Simulation summary

- Sb segregated at the SiO$_{2}$/Si(110) interface on the Si site, abrupt interface model, 1.59×10¹⁴ per cm²: r2SCAN meta-GGA (remark: a nearly equal site gives another shift; energies inside the oxide are probably several eV too high; an idealized interface; this method failed its lab check) energy difference ΔE (O site in the bulk-like region of SiO$_{2}$ minus main interfacial site) 0.73 eV
- substitutional Ga on Ge or Si sites at the Ge/Si(111) interface, 1.95×10¹⁴ per cm²: r2SCAN meta-GGA energy of the substitutional solute deep inside the Si region, relative to the primary interface site 0.49 eV, energy at the substitutional site in the sixth Si atomic layer relative to the main interface site 0.47 eV, relative energy (Si site in the 3rd Si atomic layer vs. main interface site) 0.41 eV, site energy when replacing a host atom in the second silicon atomic layer, with the main interface site taken as zero 0.32 eV, site energy w.r.t. the main interface site (substitutional, 1st Si atomic layer) 0.22 eV, site energy w.r.t. the main interface site (substitutional, 1st Ge atomic layer) 0.06 eV
- B substituting for Si at the Er$_{3}$Si$_{5}$(0001)/Si(111) interface, 1.3×10¹⁴ per cm²: r2SCAN meta-GGA (remark: another sort of site lies lower; an idealized interface; this method failed its lab check) energy of the substitutional solute deep inside the Si region, relative to the primary interface site 0.50 eV, energy at the substitutional site in the sixth Si atomic layer relative to the main interface site 0.27 eV, relative energy (Si site in the 3rd Si atomic layer vs. main interface site) 0.00 eV, site energy when replacing a host atom in the second silicon atomic layer, with the main interface site taken as zero 0.14 eV, site energy w.r.t. the main interface site (substitutional, 1st Si atomic layer) 0.45 eV, E$_{rel}$ (Si site, Er$_{3}$Si$_{5}$ atomic layer 2, main interface site = 0) 0.12 eV
- F as an interstitial at the interface of Si on Si0.75Ge0.25(001), 1.66×10¹⁴ per cm²: HSE06 hybrid DFT (remark: the alloy is an ordered stand-in) energy difference, bulk interstitial in Si$_{0.75}$Ge$_{0.25}$ minus principal interface site 0.07 eV, energy at an interstitial site in the interface with respect to the main interfacial site 0.00 eV, energy change on moving from the main interface site to an interstitial site in the bulk of silicon 0.02 eV
- Pd(001)/GaAs(001) interface with Sn on the Ga site, 1.56×10¹⁴ per cm²: HSE06 hybrid DFT (remark: a lone dopant may differ; an idealized interface; the same calculation in r2SCAN failed its lab check on Si and Ge) energy difference ΔE (Ga site in the bulk-like region of GaAs minus main interfacial site) 1.34 eV, ΔE vs. main interface site (Ga site, 3rd atomic layer of GaAs) 0.39 eV, energy of the Ga-site substitutional defect in the first atomic layer on the GaAs side, relative to the primary interface site 0.00 eV
- Al in place of Ge or Si at the interface of C49-TiSi2(010) on Si0.5Ge0.5(001), 1.62×10¹⁴ per cm²: r2SCAN meta-GGA (remark: a nearly equal site gives another shift; an idealized interface; this method failed its lab check) ΔE of the impurity on an Si site, atomic layer 3 of C49-TiSi$_{2}$ (main interface site = 0) 0.10 eV, substitutional impurity energy on the Si site in bulk C49-TiSi$_{2}$, relative to the main interface site 0.26 eV
- In-doped type-B NiSi$_{2}$/Si(111) interface (In on Si site), 1.95×10¹⁴ per cm²: r2SCAN meta-GGA (remark: an idealized interface; this method failed its lab check) energy of the substitutional solute deep inside the Si region, relative to the primary interface site 0.81 eV, energy at the substitutional site in the sixth Si atomic layer relative to the main interface site 0.81 eV, relative energy (Si site in the 3rd Si atomic layer vs. main interface site) 0.79 eV, site energy when replacing a host atom in the second silicon atomic layer, with the main interface site taken as zero 0.80 eV, site energy w.r.t. the main interface site (substitutional, 1st Si atomic layer) 0.71 eV, energy of the Si-site substitutional defect in the first atomic layer on the NiSi$_{2}$ side, relative to the primary interface site 0.00 eV
- C in place of N at the interface of In0.25Ga0.75N on GaN(0001), 2.85×10¹⁴ per cm²: r2SCAN meta-GGA energy difference ΔE (N site in the bulk-like region of GaN minus main interfacial site) 0.20 eV, substitutional impurity energy on the nitrogen site in the sixth atomic plane of GaN, referenced to the principal interface site 0.20 eV, ΔE vs. main interface site (N site, GaN atomic layer 4) 0.20 eV, E$_{rel}$ (N site, GaN atomic layer 2, main interface site = 0) 0.13 eV, energy of the N-site substitutional defect in the first atomic layer on the In$_{0.25}$Ga$_{0.75}$N side, relative to the primary interface site 0.00 eV, energy difference ΔE (N site in the bulk-like region of In$_{0.25}$Ga$_{0.75}$N minus main interfacial site) 0.00 eV
- Zn_Ga at the InAs/GaSb(001) interface, 1.33×10¹⁴ per cm²: r2SCAN meta-GGA energy difference ΔE (Ga site in the bulk-like region of GaSb minus main interfacial site) 0.04 eV, energy on the Ga site in the eighth atomic layer of GaSb relative to the main interface site 0.04 eV, ΔE vs. main interface site (Ga site, GaSb atomic layer 4) 0.03 eV, E$_{rel}$ (Ga site, GaSb atomic layer 2, main interface site = 0) 0.00 eV
- Cl in an interstitial site at the interface between PtSi(001) and the Si(001) substrate, 0.84×10¹⁴ per cm²: r2SCAN meta-GGA (remark: another sort of site lies lower; an idealized interface; this method failed its lab check) energy change on moving from the main interface site to an interstitial site in the bulk of silicon 3.17 eV, energy at an interstitial site in the interface with respect to the main interfacial site 0.00 eV, substitutional site energy on the Pt site at the interface, relative to the main interface site -0.17 eV, energy difference, bulk interstitial in PtSi minus principal interface site 4.56 eV, energy difference ΔE (Si site in the bulk-like region of PtSi minus main interfacial site) 3.06 eV
- C_As at the In$_{0.5}$Al$_{0.5}$As/In$_{0.5}$Ga$_{0.5}$As(001) interface, 1.44×10¹⁴ per cm²: HSE06 hybrid DFT energy difference ΔE (As site in the bulk-like region of In$_{0.5}$Ga$_{0.5}$As minus main interfacial site) 0.20 eV, energy of the As-site substitutional defect in the first atomic layer on the In$_{0.5}$Ga$_{0.5}$As side, relative to the primary interface site 0.12 eV, E$_{rel}$ (As site, In$_{0.5}$Al$_{0.5}$As atomic layer 2, main interface site = 0) 0.00 eV, energy difference ΔE (As site in the bulk-like region of In$_{0.5}$Al$_{0.5}$As minus main interfacial site) 0.05 eV